Within r²SCAN+rVV10, orthorhombic K₂PdP₂S₆ [Pnma] is found to have a band gap pressure coefficient of -93.8 meV/GPa, a calculated derivative of the band gap with respect to ln V of 1.61 eV, a calculated hydrostatic deformation potential of the lowest direct gap (dE/d ln V) of 1.61 eV and a hydrostatic bulk modulus of 17.1 GPa.

rhombohedral Sr₃Lu₄O₉ [R3] was studied in r2SCAN meta-GGA, where its band gap pressure coefficient equals 17.9 meV/GPa, its calculated derivative of the band gap with respect to ln V equals -2.28 eV, its calculated hydrostatic deformation potential of the lowest direct gap (dE/d ln V) equals -2.28 eV and its hydrostatic bulk modulus equals 127 GPa.

Within r2SCAN meta-GGA, monoclinic CaSe₂O₅ (calcium diselenite) [C2/c] is found to have a band gap pressure coefficient of -26.6 meV/GPa, a calculated derivative of the band gap with respect to ln V of 0.68 eV, a calculated hydrostatic deformation potential of the lowest direct gap (dE/d ln V) of 1.67 eV and a hydrostatic bulk modulus of 25.4 GPa.

Within r2SCAN meta-GGA, tetragonal Ba₂LuCu₃O₆ [P4/mmm] is found to have a band gap pressure coefficient of 54.4 meV/GPa, a calculated derivative of the band gap with respect to ln V of -5.22 eV, a calculated hydrostatic deformation potential of the lowest direct gap (dE/d ln V) of -6.65 eV, a log-log slope of magnetic moment versus volume of 0.03 and a hydrostatic bulk modulus of 96.0 GPa.